GGA-PBE gives ZrTe (space group P-6m2) (+2.4% uniaxial strain along [0001], other dimensions held) a Fermi velocity averaged over the Fermi surface of 2.615 10⁵ m/s, an E(ε) − E(0) of 7.626 meV atom⁻¹ and a uniaxial stress (tension positive) of 4.160 GPa. RPBE predicts that NiGa2 (space group P-3m1, trigonal) (remark: doubtful) has a Fermi velocity averaged over the Fermi surface of 6.072 10⁵ m/s. PBE+SOC gives PtCu3 (space group Pm-3m) (remark: doubtful) a Fermi velocity averaged over the Fermi surface of 4.968 10⁵ m/s. vdW-DF-C09 predicts that hcp Re (space group P63/mmc, hexagonal) (+1.5% (10-10) biaxial strain) (remark: doubtful) has a Fermi velocity averaged over the Fermi surface of 5.183 10⁵ m/s. r2SCAN meta-GGA gives 2H-Ag (remark: doubtful) a Fermi velocity averaged over the Fermi surface of 13.76 10⁵ m/s. r2SCAN meta-GGA predicts that L12 Pt3Ag has a Fermi velocity averaged over the Fermi surface of 4.386 10⁵ m/s, a direction-averaged ωp of 6.532 eV and a directionally averaged resistivity–mean free path product of 7.010 10⁻¹⁶ Ω m². GGA-PBE predicts that L12 Ni3Ge (space group Pm-3m, cubic) (ε = +2.4% along [111], all other strain components zero) has a Fermi velocity averaged over the Fermi surface of 1.564 10⁵ m/s, an E(ε) − E(0) of 6.081 meV atom⁻¹ and a uniaxial stress (tension positive) of 7.114 GPa. GGA-PBEsol predicts that hcp Sc (space group P63/mmc, hexagonal) has a Fermi velocity averaged over the Fermi surface of 2.376 10⁵ m/s, a VRH shear modulus G of 34.23 GPa, a polycrystalline Young's modulus (Hill) of 85.73 GPa, a C11 of 107.0 GPa, a C12 of 39.26 GPa and a C13 of 30.17 GPa. Experiment gives it a shear modulus of 29.4 GPa (α, hcp, 300 K), a Young's modulus of 74.4 GPa (α, 300 K), a C11 of 99.3 GPa (α, hcp, 300 K), a C12 of 39.7 GPa (hexagonal, single crystal, 298 K) and a C13 of 29.4 GPa (α, close-packed hexagonal, single crystal, 300 K). GGA-PBE predicts that B2 CuPd (space group Pm-3m, cubic) has a Fermi velocity averaged over the Fermi surface of 3.892 10⁵ m/s. GGA-PBEsol gives VNb (space group Pm-3m, cubic) (lattice parameters set to VMn values) (remark: doubtful) a Fermi velocity averaged over the Fermi surface of 5.764 10⁵ m/s. r2SCAN meta-GGA gives TiCoCu2 (space group P4mm, tetragonal) a Fermi velocity averaged over the Fermi surface of 2.977 10⁵ m/s, a direction-averaged ωp of 3.568 eV, an in-plane Drude plasma frequency of 4.159 eV, a c-axis Drude plasma frequency of 1.901 eV, a directionally averaged resistivity–mean free path product of 15.17 10⁻¹⁶ Ω m² and a ρ0λ within the basal plane of 11.20 10⁻¹⁶ Ω m². r2SCAN meta-GGA gives ordered Ti0.5Zr0.5N (space group P-6m2, hexagonal) (lattice parameters set to HfZrN2 values) (remark: doubtful) a Fermi velocity averaged over the Fermi surface of 3.745 10⁵ m/s.